DFT results

According to r²SCAN+rVV10 shifted to the HSE06 gap, RbK3Au2Sb2 (Pm) has a refractive index at 589 nm (at 36° from a) of 2.74, a refractive index at 589 nm (along b) of 3.73 and a refractive index at 589 nm (at 52° from c) of 3.96. At the r²SCAN+rVV10 level, GaSeS (P1) shows a shear modulus of 19.0 GPa, a Young's modulus of 46.9 GPa, a Poisson ratio of 0.23, a density of 4.30 g/cm³, a hydrostatic bulk modulus of 24.2 GPa and a universal anisotropy index of 4.2. At the r²SCAN+U level, InMoO4 (Cmmm) shows a gap slope with pressure of 2.2 meV/GPa, a calculated gap slope with log volume of -0.46 eV, a calculated least direct gap slope with log volume of -0.75 eV, a log moment slope with log volume of 0.36 and a hydrostatic bulk modulus of 205 GPa. At the DFT-r2SCAN level, Ba2Eu2Cu2Ti2O11 (P4/mmm) shows a magnetic moment of 0.00 μB per atom. According to DFT-r2SCAN, the 99Ru Mössbauer spectrum of Sc2Ru5ZnSi2 (P4/mbm) has a mean isomer shift against Ru metal of -0.36 mm/s. According to DFT-r2SCAN, Co3N (tricobalt nitride) (P6322) has a thermal pressure at 300 K (a) of 5.4 MPa/K, a thermal pressure at 300 K (b) of 5.4 MPa/K and a thermal pressure at 300 K (c) of 5.8 MPa/K. According to DFT-HSE06, Gd at the Hg position in Hg2BeTe3 (Cmc21) (remark: 4f levels left out) has a transition level above valence band (+1/0) of 1.22 eV and a transition level below conduction band (+1/0) of 0.00 eV. According to r²SCAN+rVV10, RbCa2PuCl8 (P2/m) has a site moments (Pu) of 4.70 μB. According to PBEsol with spin–orbit coupling, ordered Ta0.5Nb0.5Mn (P4/mmm) has a plasma energy of 4.5 eV, a root mean square Fermi speed of 0.62 ×10⁶ m/s, a states of both spins at Fermi level of 0.29 per eV per atom, an electron phonon coupling lambda of 0.14, a transport electron phonon coupling of 0.12 and a phonon energy below which half of the transport coupling lies of 29 meV. At the DFT-r2SCAN level, Y3Cu2Ga3 (Cmcm) shows an interband ε2 (3 eV) of 8.8 and an interband ε2 (5 eV) of 8.0. At the DFT-r2SCAN level, CuTe2 (Pa-3) shows a nearest neighbours (Cu–Te) of 2.76 Å. At the DFT-r2SCAN level, HfPdZn11 (C2/m) shows a width of hyperbolic range of 0.00 eV and a mean interband ε2 from 800 to 2500 nm of 48.